[r²SCAN+SOC] Cs2NaLuF6 (Fm-3m): volume of the conventional unit cell = 721.2 Å³, number of formula units Z = 4
[r²SCAN] Ti3TaMo8 (Immm): unit cell volume (24 atoms) = 380.6 Å³
[MACE-MPA-0 (machine-learned potential)] ordered ZrGa0.25Al0.75 (Pmmm): conventional cell volume (8 atoms) = 153.5 Å³, volume per atom = 19.18 Å³
[r²SCAN] MnFe3 (P63/mmc): volume of the unit cell (Z = 2) = 96.56 Å³, volume per atom = 12.07 Å³
[r²SCAN+U] La2Cu2O5 (Pbam): volume of the conventional unit cell (Z = 4) = 454.0 Å³
[SevenNet-l3i5 (machine-learned potential)] LiIn3 (Pm-3m): conventional cell volume (4 atoms) = 95.47 Å³
[optB88-vdW] Mo (Im-3m): volume of the conventional unit cell (2 atoms) = 31.60 Å³
[r²SCAN] KMnF4 (C2/c): unit cell volume = 355.4 Å³, number of atoms in the cell = 24, volume per atom = 14.81 Å³
[rVV10] CeB6 (Pm-3m): volume of the unit cell = 70.07 Å³, number of formula units Z = 1, volume per atom = 10.01 Å³
[r²SCAN] rock salt SrS: volume of the conventional unit cell = 221.1 Å³, number of atoms in the cell = 8, volume per atom = 27.64 Å³
[WC] BaPdGeSi2 (I4mm): conventional cell volume (10 atoms) = 202.0 Å³
[r²SCAN+rVV10] C10H12Br10S8 (P-1): conventional cell volume = 717.2 Å³, number of atoms in the cell = 40
[r²SCAN] Ti6CoGe2 (P-62m): unit cell volume (Z = 1) = 140.7 Å³
[revPBE+D3(BJ)] MgAgAuSn (F-43m): unit cell volume = 297.1 Å³, number of formula units Z = 4, volume per atom = 18.57 Å³
[r²SCAN+D3(BJ)] TiPt3S3Te3Se2 (Cm): volume of the conventional unit cell (24 atoms) = 533.7 Å³
[PBEsol] In3Ga (I4/mmm): cell volume V = 189.2 Å³, number of formula units Z = 2
[r²SCAN+rVV10] NaLaTeS (R-3m): unit-cell volume (hexagonal axes, Z = 6) = 721.7 Å³
[r²SCAN] Ag2PdF3Br (Amm2): cell volume V (14 atoms) = 251.7 Å³
[optB88-vdW] rock salt NaF: unit cell volume (8 atoms) = 99.44 Å³
[SevenNet-l3i5+D3(BJ) (machine-learned potential)] ZrPtO4 (I41md): cell volume V (Z = 4) = 294.3 Å³
[r²SCAN] La4Y2O9 (C2/m): conventional cell volume = 464.1 Å³, number of atoms in the cell = 30
[EAM (force field)] L12 TiNi3: unit-cell volume = 48.80 Å³, number of formula units Z = 1
[PBEsol] HfZr2MoN4 (Pmmm): cell volume (8 atoms) = 89.75 Å³
[PET-OMat-S (machine-learned potential)] Ga5N3Sb2 (R3m): unit cell volume (hexagonal axes, 30 atoms) = 526.2 Å³, volume per atom = 17.54 Å³
[PBEsol] SrCu2O2 (I41/amd): unit-cell volume = 285.6 Å³, number of atoms in the cell = 20
[MACE-MPA-0+D3(BJ) (machine-learned potential)] HfO2 (P42/nmc): unit cell volume = 66.14 Å³, number of atoms in the cell = 6
[r²SCAN+rVV10] Ba6CoSc2Ta3O18 (P-6m2): cell volume V (Z = 2) = 824.4 Å³
[LDA] KAg2SbTe4 (I-42m): conventional cell volume (Z = 2) = 553.6 Å³
[HISS] CaLa3Pd2Zn4 (C2): cell volume V = 465.8 Å³, number of atoms in the cell = 20
[PET-MAD-S 1.6 (machine-learned potential)] PtRh (P4/mmm): volume of the unit cell (2 atoms) = 29.04 Å³
[MACE-MPA-0 (machine-learned potential)] NiPO4 (I41md): volume of the unit cell (24 atoms) = 213.0 Å³
[r²SCAN] Mg5SeS4 (R-3m): volume of the unit cell (hexagonal axes) = 545.1 Å³, number of formula units Z = 3, volume per atom = 18.17 Å³